{"formula": "a-Hf18.5La8.4Ta6.7O66.4", "xc": "r2SCAN+rVV10", "remark": "a learned potential made the glass", "ρ [g/cm³]": 8.370, "Young's modulus E [GPa]": 120.529, "average coordination number of the cations": 6.578, "average bond length [Å]": 2.206, "ΔE_f [eV per atom]": -3.613}
{"formula": "tetragonal SnSi2As4", "sg": "P-42m", "case": "Al dopant on a Sn site (AlSn), 1 in 4", "xc": "PET-OMat-S+D3(BJ) (machine-learned potential)", "substitutional energy [eV]": -0.42}
{"formula": "C14 Laves phase ErRe2", "xc": "r²SCAN", "PDOS(E_F) of erbium 5d orbitals per eV per atom of Er": 0.36, "PDOS(E_F) of rhenium 5d orbitals per eV per atom of Re": 0.75}
{"formula": "orthorhombic CsNa2Sn2Cl7", "sg": "Imm2", "xc": "r2SCAN+rVV10", "modulus of the sodium nuclear quadrupole coupling e²Qq/h [MHz]": 0.659, "max. NQR freq. (Na) [MHz]": 0.353, "EFG V_zz (Sn) [×10²¹ V/m²]": -5.83, "η of the EFG at Sn": 0.01}
{"formula": "monoclinic MgCd2ZnSO3", "sg": "Pm", "case": "-0.8% uniaxial strain along [010]", "xc": "HSE12s", "computed direct gap E_g,dir [eV]": 1.819, "strain energy per atom [meV atom⁻¹]": 0.293, "uniaxial stress (tension positive) [GPa]": -0.751}
{"formula": "tetragonal BaLaPd2", "sg": "P4/mmm", "xc": "PBEsol+SOC", "average DOS within approximately ±0.2 eV of the Fermi level [states/eV per atom]": 0.564, "Fermi velocity averaged over the Fermi surface [10⁵ m/s]": 4.569}
{"formula": "wurtsalt ZnZrN2", "sg": "P3m1", "xc": "r²SCAN", "net magnetic moment μ [μ_B/atom]": 0.00}
{"formula": "calomel (mercurous chloride)", "xc": "PBE+D3", "remark": "the highest polar mode's", "TO phonon wavenumber at the Brillouin zone centre [cm-1]": 222}
{"formula": "a-Hf25.3Y5.1Ti3.8O65.8", "xc": "r2SCAN+rVV10", "remark": "a learned potential made the glass; this method failed its lab check; its conductivities tend to be low", "Allen–Feldman thermal conductivity κ_AF at T = 600 K [W/m-K]": 1.01}
{"formula": "Pt4Ge", "sg": "P4/nmm", "xc": "r²SCAN", "volume [Å³ per atom]": 16.1}
{"formula": "scheelite-type CaZnF4(101) with a rhombohedral LaCuO2(01-12) overlayer", "xc": "r2SCAN+rVV10", "work per unit area to separate the interface into two free surfaces [J/m²]": 1.11, "shortest interfacial contact distance [Å]": 1.89, "interface dipole [eV]": -0.629}
{"formula": "monoclinic NH4B3O5", "sg": "C2/c", "xc": "r²SCAN", "N rms displacement from equilibrium along a, ⟨u_a²⟩^(1/2), at 298 K [Å]": 0.119, "b-axis RMS displacement of N at 298 K [Å]": 0.112, "r.m.s. amplitude of thermal vibration of N along the c-axis at T = 298 K [Å]": 0.110, "H rms displacement from equilibrium along a, ⟨u_a²⟩^(1/2), at 298 K [Å]": 0.194, "b-axis RMS displacement of H at 298 K [Å]": 0.181, "r.m.s. amplitude of thermal vibration of H along the c-axis at T = 298 K [Å]": 0.175}
{"formula": "K2Ag2Cd2SeS3", "sg": "P1", "xc": "r²SCAN", "volume [Å³ per atom]": 27.2}
{"formula": "orthorhombic BaTbAgTe3", "sg": "Cmcm", "xc": "r2SCAN+rVV10", "remark": "without LO-TO splitting", "highest optical phonon frequency at Γ [cm-1]": 144}
{"formula": "cubic hafnium dodecaboride", "sg": "Fm-3m", "xc": "r²SCAN", "bare conduction-electron plasma energy E_p [eV]": 6.75, "ħω of the lowest plasmon [eV]": 2.06, "spectral width of the transmission window above the plasmon [eV]": 0.00, "plasmonic quality factor −ε_1/ε_2 at 633 nm": 0.70, "solar absorptance of an opaque sample [%]": 40, "VLT (10 nm film) [%]": 68}
{"formula": "monoclinic GeIrTe", "sg": "P2_1/c", "xc": "r2SCAN+SOC", "spin splitting of the valence band [meV]": 0.00, "spin-splitting parameter α of the valence band [eV Å]": 0.00, "energy separation of the spin-split conduction bands [meV]": 0.00, "conduction-band spin-splitting constant α [eV Å]": 0.00}
{"formula": "monoclinic C7H8BrNO2S", "sg": "P2_1/c", "xc": "HSE06", "computed bandgap [eV]": 4.80}
{"formula": "kirchhoffite (CsSi2BO6)", "xc": "r²SCAN", "m_e* (DOS) [m_e]": 0.47, "conduction band effective density of states N_c at 300 K [cm⁻³]": 8.1e+18, "energy of the next conduction band above the lowest one [eV]": 1.32, "effective mass (holes) [m_e]": 4.9, "effective hole mass for density of states calculations [m_e]": 3.5, "VB effective density of states at 300 K [cm⁻³]": 1.7e+20}
{"formula": "rhombohedral ordered Hf0.5Zr1.5C", "sg": "R-3m", "case": "(0001) face", "xc": "r²SCAN", "surface energy σ [J/m²]": 2.33}
{"formula": "tetragonal GeSi6C", "sg": "P-42m", "case": "on the lattice of SnSi6C", "xc": "vdW-DF2", "average DOS within approximately ±0.2 eV of the Fermi level [states/eV per atom]": 0.040}
{"formula": "a-SiB0.124 (ρ = 2.267 g/cm³)", "xc": "r2SCAN+rVV10", "remark": "a learned potential made the glass; this method failed its lab check; its conductivities tend to be low", "Allen–Feldman thermal conductivity κ_AF at T = 100 K [W/m-K]": 0.453, "Allen–Feldman thermal conductivity κ_AF at T = 150 K [W/m-K]": 0.598, "Allen–Feldman thermal conductivity κ_AF at T = 200 K [W/m-K]": 0.679, "Allen–Feldman thermal conductivity κ_AF at T = 250 K [W/m-K]": 0.726, "Allen–Feldman thermal conductivity κ_AF at T = 400 K [W/m-K]": 0.787, "Allen–Feldman thermal conductivity κ_AF at T = 500 K [W/m-K]": 0.803}
{"formula": "triclinic ZnGa3ON3", "sg": "P1", "case": "Al dopant on a Zn site (AlZn), site 1a at 0.49 0.5 0.5", "xc": "r2SCAN with HSE06 band edges", "remark": "further charges may be stable", "donor level (+1/0) below E_c [eV]": 0.03}
{"formula": "tetragonal ordered Ti0.2Zr0.8", "sg": "I4/m", "xc": "HSEsol", "remark": "without LO-TO splitting", "highest optical phonon frequency at Γ [cm-1]": 200}
{"formula": "orthorhombic Li2CdGeSe2Te2", "sg": "Fmm2", "case": "+2% biaxial strain in the (010) plane", "xc": "PBEsol+D3", "lowest optical phonon frequency at Γ (imaginary shown as negative) [cm-1]": 32.66}